First-principles data

Y2Cl3I3 in P-6; PBEsol; lowest zone-center optical phonon frequency (negative if imaginary) 33.45 cm⁻¹; mean clamped-ion dielectric constant 4.936; directionally averaged long-wavelength refractive index 2.222; birefringence (ne − no) 0.162
sodium aluminum bromide Na₂AlBr₅ in Cmcm; r2SCAN+rVV10; electron effective mass mn* (density of states) 0.49 mₑ; effective density of states in the conduction band at 300 K 8.6e+18 per cm³; CB1–CB2 separation 0.45 eV; hole mass 5.9 mₑ; DOS effective mass m*_DOS (holes) 13 mₑ; valence band effective density of states Nv at 300 K 1.1e+21 per cm³
lanthanum manganese tin carbide La₂₁Mn₈Sn₇C₁₂ in Fm-3m; r2SCAN; DOS at the Fermi level 0.70 per eV per atom
K₄Na₂Fe(HF₂)₃F₆ in P2; r2SCAN+U; average Bader charge of K 0.90 e; average Bader charge of Na 0.90 e; average Bader charge of Fe 2.12 e; average Bader charge of H 0.73 e; average Bader charge of F -0.81 e
alpha-KAl(NH₂)₄; r2SCAN; energy above the ground-state hull 0.0 meV atom⁻¹; energy of cohesion 3.59 eV/atom; volumetric mass density 1.53 g/cm³; vs measured: KAl(NH2)4 (α, orthorhombic): density = 1.45 g/cm³
Si5O4Se6 in I-4; r2SCAN; V/N 28 Å³ per atom
La₃Rh₂AgIn₃ intermetallic in P-62m; r2SCAN; average Bader volume per La atom 22.6 Å³; average Bader volume per Rh atom 26.1 Å³; average Bader volume per Ag atom 22.9 Å³; average Bader volume per In atom 24.4 Å³
Zr₂Zn₃Al intermetallic in P6₃/mmc; r2SCAN; 4d-projected electron count per Zr site in the occupied bands 3.4; EF-referenced center of mass of the occupied Zr 4d partial DOS -1.60 eV; 3d-projected electron count per Zn site in the occupied bands 9.9; EF-referenced center of mass of the occupied Zn 3d partial DOS -7.43 eV; 3p-projected electron count per Al site in the occupied bands 3.1; EF-referenced center of mass of the occupied Al 3p partial DOS -3.07 eV